DFT results

We ran DFT (r2SCAN) on YBS3 [C2/m, monoclinic] and found that its mean Y-site bond distance (CN = 8) is 2.882 Å.